Calculated properties

| crystal | symmetry | functional | result |
|---|---|---|---|
| Pt2Ga2Al | P-3m1 | GAM | conventional cell volume 84.16 Å³; number of formula units Z 1 |
| Sc2Mg2O5 | P63/mmc | r2SCAN | conventional cell volume (Z = 2) 219.1 Å³ |
| ZnScInO4 | R3m | LAK | conventional cell volume (hexagonal axes, Z = 3) 273.9 Å³ |
| ThK2Br6 | P-31m | HSE06+D3(BJ) | conventional cell volume 339.3 Å³; number of atoms in the cell 9 |
| Ca2IrRhAl | Imm2 | HSE06 | conventional cell volume 204.2 Å³; number of formula units Z 2; volume per atom 20.42 Å³ |
| C12H6O4·2H2O | P-1 | r²SCAN+rVV10 | conventional cell volume 269.9 Å³; number of atoms in the cell 28 |
| Pb3O6S | P21/m | r²SCAN+rVV10 | conventional cell volume (Z = 2) 329.6 Å³ |
| cubic ScN | - | LDA | conventional cell volume 86.52 Å³; number of formula units Z 4; volume per atom 10.82 Å³ |
| RuHfSi | F-43m | r2SCAN | conventional cell volume 216.2 Å³; number of atoms in the cell 12; volume per atom 18.01 Å³ |
| ZnNb2Hf2 | I4/mmm | PBEsol | conventional cell volume 182.6 Å³; number of formula units Z 2 |
| CdNa2Cl4 | Cmmm | r2SCAN | conventional cell volume (Z = 2) 350.0 Å³ |
| Cu6Pd5Fe | Immm | MACE-MPA-0 (machine-learned potential) | conventional cell volume (Z = 2) 326.5 Å³ |
| GaIn4P3As2 | R3m | PET-OMat-S (machine-learned potential) | conventional cell volume (hexagonal axes) 797.8 Å³; number of atoms in the cell 30; volume per atom 26.59 Å³ |
| InScY6N8 | R-3m | PBE | conventional cell volume (hexagonal axes) 677.5 Å³; number of formula units Z 3 |
| Mg3Zn2O5 | C2/m | PBEsol | conventional cell volume (20 atoms) 190.1 Å³; volume per atom 9.503 Å³ |
| SnHgNi6 | R-3m | PBEsol | conventional cell volume (hexagonal axes) 301.4 Å³; number of atoms in the cell 24; volume per atom 12.56 Å³ |
| SnVO4 | I41md | PBEsol | conventional cell volume (Z = 4) 262.4 Å³; volume per atom 10.93 Å³ |
| MoFe4Ba3O12 | C2 | r²SCAN+U | conventional cell volume 668.8 Å³; number of formula units Z 2; volume per atom 16.72 Å³ |
| SnRbF3 | P21/m | rev-vdW-DF2 | conventional cell volume 218.8 Å³; number of formula units Z 2 |
| NpRbS2 | P63/mmc | r²SCAN+rVV10 | conventional cell volume 229.0 Å³; number of formula units Z 2 |
| Nb3TaBi2Ge4Sb2 | I4mm | PET-OMat-S (machine-learned potential) | conventional cell volume 483.2 Å³; number of atoms in the cell 24 |
| ZnCuAgSiTe4 | I-4 | HSE03+SOC | conventional cell volume (Z = 2) 458.0 Å³ |
| zincblende BN | - | BLYP+D3(BJ) | conventional cell volume (Z = 4) 48.12 Å³ |
| ordered Al0.5In0.5 | Pmmn | PBEsol | conventional cell volume 89.29 Å³; number of atoms in the cell 4 |
| SnSi2O6 | C2 | PBE | conventional cell volume (18 atoms) 267.4 Å³; volume per atom 14.86 Å³ |
| C12H17N3O2S | P-1 | r²SCAN+rVV10 | conventional cell volume (70 atoms) 636.3 Å³ |
| NbIr | P4/mmm | r2SCAN | conventional cell volume (Z = 1) 31.68 Å³ |
| ordered Ge0.5Si0.5O2 | Cmmm | rigid-ion Morse (force field) | conventional cell volume (12 atoms) 106.4 Å³ |
| WN | P63/mmc | PBE | conventional cell volume (Z = 2) 40.68 Å³ |
| BiPtTe | Pmn21 | PBEsol | conventional cell volume (6 atoms) 154.9 Å³ |
| RuTi4Hf | C2/m | r2SCAN | conventional cell volume 204.6 Å³; number of formula units Z 2; volume per atom 17.05 Å³ |
| PdRuAl2 | Fm-3m | r²SCAN-L | conventional cell volume (16 atoms) 218.7 Å³; volume per atom 13.67 Å³ |